[DFT (PBE)] Pb4Te3S [Pm-3m] (remark: doubtful: the cell and its end members may not have kept one structure): enthalpy of mixing ΔH_mix from the Fm-3m end members PbS and PbTe = 57.69 meV atom⁻¹